- NaCl-type TmN (100)/rhombohedral Al2O3 (0001) interface: r2SCAN+rVV10 with HSE06 band edges (remark: 4f levels left out) valence offset (film less substrate) 3.80 eV, conduction offset (film less substrate) -3.46 eV
- rhombohedral SrCN2 (01-12)/tetragonal CuGaSe2 (101) interface, coincidence cell 3: r2SCAN+rVV10 with HSE06 band edges valence offset (film less substrate) -0.620 eV, conduction offset (film less substrate) 2.42 eV
- cuprite Cu2O (111)/zircon-type YVO4 (110) interface: r2SCAN+rVV10 with HSE06 band edges valence offset (film less substrate) 3.08 eV, conduction offset (film less substrate) 0.58 eV
- hexagonal WSe2 (0001)/monoclinic ScAl3N4 (010) [wurtzite (11-20)] interface: r2SCAN+rVV10 with HSE06 band edges valence offset (film less substrate) 0.999 eV, conduction offset (film less substrate) -2.63 eV
- tetragonal MgF2 (100)/tetragonal BaZrN2 (001) interface: r2SCAN+rVV10 with HSE06 band edges valence offset (film less substrate) -8.57 eV, conduction offset (film less substrate) -0.917 eV
- rhombohedral Al2O3 (0001)/cubic SrF2 (111) interface: r2SCAN+rVV10 with HSE06 band edges valence offset (film less substrate) 2.28 eV, conduction offset (film less substrate) 1.40 eV
- α-CaF2 (110)/tetragonal PbTiO3 (100) interface: r2SCAN+rVV10 with HSE06 band edges valence offset (film less substrate) -3.62 eV, conduction offset (film less substrate) 3.02 eV
- P63mc GaN(10-10) on F-43m SiC(111)B: HSE06 (remark: this method missed its lab check) valence offset (film less substrate) -0.89 eV, conduction offset (film less substrate) 0.11 eV [lab value: the interface of SiC with GaN: valence band offset 1.02 eV (in size, on 6H-SiC, type-II), conduction band offset 0.62 eV (in size, on 6H-SiC, type-II)]